Computed values

| Formula | Space group | Case | Functional | Remark | Result |
|---|---|---|---|---|---|
| SrSnP2O8 | P-3 | - | DFT-PBEsol | - | lowest optical phonon at the zone centre (negative if imaginary) 54.84 cm⁻¹; mean electronic relative permittivity 3.119; long-wavelength refractive index (mean over directions) 1.766; birefringence (extraordinary less ordinary index) 0.033 |
| BaBO<sub>3</sub> | P1 | 1.5 GPa | DFT (LDA) | - | calculated smallest direct gap 3.837 eV |
| Sr2NiPdAs4 | Amm2 | - | DFT (r2SCAN) | - | bulk modulus 77 GPa |
| CrPO<sub>4</sub> | Pnma | - | r2SCAN+U | - | energy above hull 13 meV/atom; density 3.86 g/cm³ |
| V<sub>6</sub>MoMn<sub>5</sub> | Immm | - | DFT (r2SCAN) | - | magnetisation 0.087 T; spin polarisation at Fermi level -27 % |
| glassy niobium-oxygen (28.6 at.% Nb and 71.4 at.% O) | - | Pb incorporated on the Nb site (PbNb) | hybrid DFT (HSE06) | this method missed its lab check; a learned potential made the glass | standard deviation over sites of the vertical level above valence band (charge 0 to -1) 0.34 eV; standard deviation over sites of the vertical level above valence band (charge -1 to -2) 0.10 eV; standard deviation over sites of the vertical level above valence band (charge -2 to -1) 0.16 eV; standard deviation over sites of the vertical level above valence band (charge -2 to -3) 0.21 eV; standard deviation over sites of the vertical level above valence band (charge -3 to -2) 0.34 eV |
| Au<sub>2</sub>SbTe | R3m | - | DFT (r2SCAN) | - | mean Bader charge (Au) -0.30 e; mean Bader charge (Sb) 0.58 e; mean Bader charge (Te) 0.01 e |
| ordered Mg<sub>0.2</sub>Cd<sub>0.8</sub>Te | I-4m2 | Cd vacancy (VCd), on the 4e position, fractional coordinates 0, 0, 0.2 | r2SCAN+rVV10 with HSE06 band edges | further charges may be stable | zero phonon line (electron capture at charge -1) 1.16 eV; relaxation energy (electron capture at charge -1) 0.34 eV; mean phonon energy (electron capture at charge -1) 10 meV; lower bound on the Huang Rhys factor (electron capture at charge -1) 32.7; classical barrier to nonradiative capture (electron capture at charge -1) 0.48 eV; emission peak if radiative (electron capture at charge -1) 0.81 eV |
| glassy Hf-Al-O-N (cation ratio Hf:Al = 67:33, N/(N+O) = 0.14) | - | - | r2SCAN+rVV10 | a learned potential made the glass | electronic dielectric constant 4.33; static dielectric constant 16.7 |
| Pb<sub>2</sub>CdO<sub>2</sub>Cl<sub>2</sub> | C2/m | - | r2SCAN+rVV10 and r2SCAN | - | mean longitudinal polar phonon 32 meV |
| B<sub>2</sub>CS | I-42d | C vacancy (VC) | r2SCAN with HSE06 band edges | further charges may be stable | unpaired electrons (charge +2) 0.00; unpaired electrons (charge 0) 0.00; unpaired electrons (charge -1) 1; unpaired electrons (charge -2) 0.00 |
| InP/In0.75Al0.125Ga0.125As on InP(001) | - | - | HSE06 + spin-orbit coupling | - | electron barrier from the first layer into the second -0.296 eV; hole barrier from the first layer into the second -0.444 eV; calculated first layer's gap 1.384 eV; calculated second layer's gap 0.644 eV |
| HoIn | Pm-3m | - | DFT (r2SCAN) | metallic, and in good metals electrons carry most of the heat | bulk over shear modulus 2.75; longitudinal sound speed 3.24 km/s; transverse sound speed 1.60 km/s; mean sound speed 1.80 km/s; Debye temperature 181 K; minimum lattice thermal conductivity 0.41 W/(m K) |
| CsIO3 | R3m | electrons | HSE06 + spin-orbit coupling | - | highest power factor over relaxation time (300 K) 3.5 ×10¹⁰ W/(m K² s); highest power factor over relaxation time (600 K) 13 ×10¹⁰ W/(m K² s); highest power factor over relaxation time (900 K) 28 ×10¹⁰ W/(m K² s) |
| CsBrF<sub>2</sub> | P6<sub>3</sub>/mmc | - | DFT-PBEsol | doubtful | hole mass (harmonic mean over directions) 3.240 m_e |
| Y<sub>3</sub>In<sub>3</sub>TiSe<sub>8</sub> | R-3m | - | r2SCAN+rVV10 | - | reflectance (450 nm) 32 %; reflectance (550 nm) 27 %; reflectance (633 nm) 25 %; reflectance (650 nm) 25 % |
| BaLu2Si3O10 | P21/m | - | DFT (r2SCAN) | - | elastic constant (C46) 21.1 GPa |
| Ra<sub>2</sub>SeF<sub>2</sub> | I4/mmm | - | hybrid DFT (HSE06) | doubtful: it includes the strain energy of another functional's geometry | formation energy -3.17 eV per atom |
| Ca<sub>4</sub>GeSb | P4/mmm | - | DFT (r2SCAN) | - | states at Fermi level with spin-orbit coupling 0.45 per eV per atom |
| K<sub>2</sub>ZrAs<sub>2</sub>O<sub>6</sub> | P-3m1 | - | DFT (r2SCAN) | - | quadrupole coupling size (Zr) 13.5 MHz; highest NQR line (Zr) 4.06 MHz; field gradient Vzz (As) -25.8 ×10²¹ V/m²; field gradient's asymmetry (As) 0.00; quadrupole coupling size (As) 194 MHz; highest NQR line (As) 97.1 MHz |
| ReTi on a-ZrO<sub>2</sub> | - | - | DFT (r2SCAN) | a learned potential made the glass | work function of the parted electrode 3.698 eV; unrelaxed work of separation 3.923 J/m² |
| La<sub>7</sub>Mo<sub>7</sub>O<sub>30</sub> | R-3 | - | r2SCAN+U | the magnetic order is undecided | largest atomic moment 1.67 μB; magnetisation 0.06 T; lead of parallel spins over the best other order 0.0 meV per magnetic atom |
| Ti3RhAl2C | Fd-3m | - | DFT (r2SCAN) | - | shear modulus 111 GPa; Young's modulus 276 GPa; Poisson ratio 0.24; density 5.38 g/cm³; hydrostatic bulk modulus 178 GPa; universal anisotropy index 0.00 |
| Y<sub>3</sub>Sc<sub>3</sub>CoIn<sub>2</sub> | P-62m | - | DFT (r2SCAN) | - | formation energy -0.37 eV per atom |
| ordered SrHf<sub>0.5</sub>Zr<sub>0.5</sub>O<sub>3</sub> | Fm-3m | - | DFT (r2SCAN) | - | mean electron effective mass 0.54 electron masses |
| glassy lanthanum-oxygen (40 at.% La and 60 at.% O) | - | Se incorporated on the O site (SeO), site-averaged | DFT (r2SCAN) | the same calculation in HSE06 failed its lab check; a learned potential made the glass | transition level above valence band (+2/+1) 1.46 eV; transition level above valence band (+1/0) 0.61 eV; transition level above valence band (0/-1) 3.35 eV; transition level above valence band (+2/0) 1.04 eV |
| Li<sub>2</sub>CrVO<sub>4</sub> | C2/m | - | r2SCAN+U | - | rms displacement at 298 K (Li, a) 0.103 Å; rms displacement at 298 K (Li, b) 0.125 Å; rms displacement at 298 K (Li, c) 0.121 Å; rms displacement at 298 K (Cr, a) 0.061 Å; rms displacement at 298 K (Cr, b) 0.052 Å; rms displacement at 298 K (Cr, c) 0.056 Å |
| Au<sub>3</sub>Sb<sub>2</sub> | Ibam | - | DFT (r2SCAN) | - | resistivity times mean free path along worst axis 17.6 ×10⁻¹⁶ Ω m² |
| 4H-SiC | - | vacancy-Cl pair (VC–ClC) | hybrid DFT (HSE06) | - | binding energy (positive if they attract) (Cl_C(+3) + v_C(0) → Cl_C–v_C(+3)) 1.43 eV; binding energy (positive if they attract) (Cl_C(+2) + v_C(0) → Cl_C–v_C(+2)) 2.26 eV |
| Hf<sub>2</sub>Sn | I4/mmm | - | hybrid DFT (HSE06) | - | lowest optical phonon at the zone centre (negative if imaginary) 143.9 cm⁻¹ |
| amorphous As24Ga5Se71 | - | - | r2SCAN with HSE06's shift | a learned potential made the glass | refractive index at 1550 nm 2.841 |
| Ga3Sn5F19 | I4cm | - | DFT (r2SCAN) | - | distance to the next valence band 0.23 eV |